DFT results

| compound | symmetry | system | theory | result |
|---|---|---|---|---|
| In2AsPSe8 | P1, no. 1 | - | B3LYP | calculated direct band gap 1.846 eV |
| Ag5Zr4 | I4/mmm, no. 139 | - | r2SCAN meta-GGA | CIELAB lightness L* 81; CIE a* -3; b* (CIELAB color) 1; chroma in the CIE L*a*b* colour space 3 |
| NiGdSi2 | Cmcm, no. 63 | - | r2SCAN meta-GGA | G-modulus 73.8 GPa; elastic modulus (E) 186 GPa; negative ratio of transverse to axial strain 0.26; D_calc 6.90 g cm⁻³; K 127 GPa; A^U 0.23 |
| AgAu3Zn2 | Cmmm | (100) surface, ending in AgAu3Zn2 over AgAu3Zn2 | r2SCAN meta-GGA | half the trace of the surface stress tensor (tensile positive) 2.7 N/m |
| Ba2La2Co4O11 | Pmmm | (001) surface, ending in Co2O3 over 2 O, from the bulk band edges | HSE06 hybrid DFT | VBM depth below vacuum 6.41 eV |
| dirubidium pentasulfide (Rb2S5) | P2_12_12_1, no. 19 | - | r2SCAN+rVV10 shifted to the HSE06 gap | long-wavelength refractive index 2.08; high-frequency dielectric constant 4.32; index of refraction at 589 nm 2.20; static electronic birefringence 0.101; birefringence value (Δn) at λ = 589 nm 0.128; Abbe coefficient 8.7 |
| Cr2MgBaO8 | P-3m1, no. 164 | - | r2SCAN meta-GGA | me* (∥ ab) 5.1 mₑ; electron effective mass along [001] 8.1 mₑ |
| Sr4SbCl5 | Immm, no. 71 | - | rMS-RPBEl | heat of formation -2.08 eV per atom |